Calculated properties

* Sr3SbBO3 [P63/mmc, #194], substitutional Be on the B site (Be_{B}), in the growth regime where the defect forms most readily: r2SCAN with HSE06 band edges (remark: further charges may be stable) formation energy with Fermi level in mid gap -0.09 eV
* V2O3(SeO3)2 [P21/c, #14], O self-interstitial (O_{i}), in the growth regime where the defect forms most readily: r2SCAN+rVV10 with HSE06 band edges formation energy with Fermi level in mid gap 1.88 eV